Calculated properties

| crystal | space group | measured | theory | result |
|---|---|---|---|---|
| BiLa$_{2}$Tl$_{3}$Se$_{6}$ | C2/m | - | r2SCAN+rVV10 shifted to the HSE06 gap | refractive index n along [010] at λ = 589 nm 3.52; refractive index for 589 nm light polarised at an angle of 42° to the a-axis 3.54; index of refraction at 589 nm for light polarized 24° from the c-axis 3.64 |
| TiCu$_{2}$S$_{3}$ | Cmc2$_{1}$ | - | r2SCAN shifted to the HSE06 gap | a-axis refractive index at 589 nm 5.48; refractive index n along [010] at λ = 589 nm 5.00; refractive index at 589 nm for light polarized along c 4.78 |
| α-PbO2-type MnF$_{2}$ | - | MnF2 (P42/mnm): refractive index 1.472 (at 589 nm, in the basal plane), refractive index 1.501 (at 589 nm, along c) | r2SCAN+U shifted to the HSE06 gap | a-axis refractive index at 589 nm 1.52; refractive index n along [010] at λ = 589 nm 1.51; refractive index at 589 nm for light polarized along c 1.52 |
| Ni$_{2}$Fe$_{3}$CrP$_{6}$O$_{24}$ | R3 | - | r2SCAN+U shifted to the HSE06 gap | n$_{o}$(589 nm) 1.34; refractive index at 589 nm for light polarized along c 1.64 |
| Sc$_{2}$FeBiO$_{6}$ | R3 | - | r2SCAN+U shifted to the HSE06 gap | n$_{o}$(589 nm) 2.41; refractive index at 589 nm for light polarized along c 2.38 |
| HfGaCuSe$_{3}$ | Cmcm | - | r2SCAN shifted to the HSE06 gap | a-axis refractive index at 589 nm 3.81; refractive index n along [010] at λ = 589 nm 3.60; refractive index at 589 nm for light polarized along c 4.09 |
| Ca2TaWN5 | Cmc21 | - | r2SCAN shifted to the HSE06 gap | a-axis refractive index at 589 nm 2.97; refractive index n along [010] at λ = 589 nm 2.90; refractive index at 589 nm for light polarized along c 2.60 |
| FrRh5S8 | C2/m | - | r2SCAN shifted to the HSE06 gap | index of refraction at 589 nm for light polarized 19° from the c-axis 4.14; refractive index for 589 nm light polarised at an angle of 35° to the a-axis 4.65; refractive index n along [010] at λ = 589 nm 5.95 |
| FrLi$_{5}$B$_{2}$O$_{6}$ | C2/c | - | r2SCAN shifted to the HSE06 gap | index of refraction at 589 nm for light polarized 18° from the c-axis 1.61; refractive index n along [010] at λ = 589 nm 1.63; refractive index for 589 nm light polarised at an angle of 62° to the a-axis 1.64 |
| MgPtPuO6 | P-31c | - | r2SCAN shifted to the HSE06 gap | n$_{o}$(589 nm) 2.94; refractive index at 589 nm for light polarized along c 2.31 |
| C$_{9}$H$_{11}$CuNO$_{3}$ | P$\bar{1}$ | - | r2SCAN+rVV10 shifted to the HSE06 gap | refractive index for 589 nm light polarised at an angle of 10° to the a-axis 1.57; index of refraction at 589 nm for light polarized 19° from the c-axis 1.75; principal refractive index at 589 nm (31° from b) 1.80 |
| C$_{15}$H$_{9}$ClN$_{4}$O | P$\bar{1}$ | - | r2SCAN+rVV10 shifted to the HSE06 gap | principal refractive index at 589 nm (25° from b) 1.51; refractive index for 589 nm light polarised at an angle of 24° to the a-axis 2.09; index of refraction at 589 nm for light polarized 42° from the c-axis 2.80 |
| Au$_{2}$HgO$_{4}$ | I4$_{1}$/a | - | r2SCAN shifted to the HSE06 gap | n$_{o}$(589 nm) 2.76; refractive index at 589 nm for light polarized along c 2.94 |
| FeCuI$_{2}$Cl$_{2}$ | C2 | - | r2SCAN+U+rVV10 shifted to the HSE06 gap | refractive index for 589 nm light polarised at an angle of 24° to the a-axis 2.74; principal refractive index at 589 nm (39° from b) 3.09; index of refraction at 589 nm for light polarized 44° from the c-axis 3.45 |
| TaMn$_{2}$Ba$_{3}$O$_{9}$ | C2/m | - | r2SCAN+U shifted to the HSE06 gap | index of refraction at 589 nm for light polarized 43° from the c-axis 3.12; refractive index n along [010] at λ = 589 nm 2.61; refractive index for 589 nm light polarised at an angle of 45° to the a-axis 2.72 |
| BiCl$_{3}$ | P$\bar{3}$1m | - | r2SCAN+rVV10 shifted to the HSE06 gap | n$_{o}$(589 nm) 2.17; refractive index at 589 nm for light polarized along c 2.10 |
| Pb2In3PaTe6 | C2/m | - | r2SCAN+rVV10 shifted to the HSE06 gap | refractive index n along [010] at λ = 589 nm 4.14; index of refraction at 589 nm for light polarized perpendicular to the ab-plane 4.23; a-axis refractive index at 589 nm 4.25 |
| InK$_{3}$Rb$_{2}$I$_{6}$ | C2/m | - | r2SCAN+rVV10 shifted to the HSE06 gap | index of refraction at 589 nm for light polarized 43° from the c-axis 1.90; refractive index n along [010] at λ = 589 nm 1.90; refractive index for 589 nm light polarised at an angle of 29° to the a-axis 1.91 |
| KYPdCl6 | P312 | - | r2SCAN+rVV10 shifted to the HSE06 gap | n$_{o}$(589 nm) 1.83; refractive index at 589 nm for light polarized along c 1.79 |
| CoAcSbO$_{6}$ | C2 | - | r2SCAN+U shifted to the HSE06 gap | index of refraction at 589 nm for light polarized 24° from the c-axis 2.16; refractive index for 589 nm light polarised at an angle of 25° to the a-axis 2.28; refractive index n along [010] at λ = 589 nm 2.30 |
| V$_{2}$CaRb$_{2}$O$_{7}$ | P2$_{1}$/c | - | r2SCAN shifted to the HSE06 gap | refractive index at 589 nm nearly normal to the ab plane 1.79; refractive index for 589 nm light polarised at an angle of 7° to the a-axis 1.86; refractive index n along [010] at λ = 589 nm 1.87 |
| Cr$_{2}$MgPbO$_{8}$ | P$\bar{3}$m1 | - | r2SCAN shifted to the HSE06 gap | n$_{o}$(589 nm) 2.23; refractive index at 589 nm for light polarized along c 2.16 |
| YCo$_{2}$CmO$_{6}$ | Pmc2$_{1}$ | - | r2SCAN+U shifted to the HSE06 gap | a-axis refractive index at 589 nm 2.51; refractive index n along [010] at λ = 589 nm 2.51; refractive index at 589 nm for light polarized along c 2.55 |
| Ca2Pb3(AsO4)3Cl | P63/m | refractive index 2.03 (hedyphane, single crystal, at 589 nm, in the basal plane, natural Sr-bearing sample), refractive index 2.01 (hedyphane, single crystal, at 589 nm, along c, natural Sr-bearing sample) | r2SCAN shifted to the HSE06 gap + spin-orbit coupling | n$_{o}$(589 nm) 2.03; refractive index at 589 nm for light polarized along c 2.06 |